{"compound": "gahnite (ZnAl2O4)", "system": "+0.8% [001] uniaxial strain", "method": "PBEsol", "energy relative to the unstrained cell [meV/atom]": 0.281, "uniaxial stress, positive in tension [GPa]": 1.423}